r²SCAN predicts that monoclinic Ti<sub>2</sub>WNb<sub>3</sub>C<sub>6</sub> [C2/m, #12] has a unit cell volume (Z = 2) of 257.2 Å³ and a volume per atom of 10.71 Å³.